[r2SCAN+rVV10] (101) TeO2 surface (I-42d): surface energy γ = 0.46 J/m²
[hybrid DFT (HSE06)] (100) Pd2Sc3 surface (P4/mbm), 10.9 Å thick film (remark: doubtful: it includes the strain energy of another functional's geometry): surface energy γ = 1.44 J/m²